First-principles data

We ran DFT (r2SCAN) on orthorhombic La₃Pt₂Zn₉ [Immm, #71] and found that its imaginary part of the interband dielectric function at 0.5 eV is 90, its imaginary part of the interband dielectric function at 0.75 eV is 71, its imaginary part of the interband dielectric function at 1 eV is 50, its imaginary part of the interband dielectric function at 1.25 eV is 35, its imaginary part of the interband dielectric function at 1.5 eV is 24 and its imaginary part of the interband dielectric function at 2 eV is 18.